Computed values

Ge1 O8 Ti3 (No. 21); DFT-r2SCAN; conventional cell volume: 268.3 Å³; number of atoms in the cell: 24; volume per atom: 11.18 Å³
B6 Mo1 O12 (No. 148); r²SCAN+rVV10; conventional cell volume (hexagonal axes, Z = 3): 584.8 Å³
Mg2SSe (P-4m2); DFT-PBEsol; cell volume V: 97.11 Å³; number of formula units Z: 1; volume per atom: 24.28 Å³
CdHg3Te4 (R3m); SevenNet-l3i5 (machine-learned potential); cell volume V (hexagonal axes): 883.7 Å³; number of formula units Z: 3; volume per atom: 36.82 Å³
Ag3 Ga3 In1 (No. 194); DFT-r2SCAN; volume of the conventional unit cell: 274.7 Å³; number of atoms in the cell: 14
Ge5 P8 Zr1 (No. 82); PET-MAD-S 1.6 (machine-learned potential); cell volume V: 554.6 Å³; number of formula units Z: 2
Au1 Li10 N3 (No. 47); r²SCAN+rVV10; unit-cell volume: 171.9 Å³; number of atoms in the cell: 14
Ru2 Si1 (No. 62); optB86b-vdW; volume of the conventional unit cell (Z = 4): 157.2 Å³